DFT results

KCr2O4 (space group C2/m)
functional: GGA-PBE
volume of the unit cell: 186.8 Å³
number of atoms in the cell: 14
volume per atom: 13.34 Å³

Sc2GaZr3N6 (space group C2/m)
functional: vdW-DF3-opt2
cell volume (Z = 2): 276.3 Å³
volume per atom: 11.51 Å³